Simulation summary

r²SCAN predicts that InP4N7 (Pmn21, No. 31) has an elastic constant C44 of 83.6 GPa, an elastic constant C55 of 96.7 GPa and an elastic constant C66 of 95.3 GPa.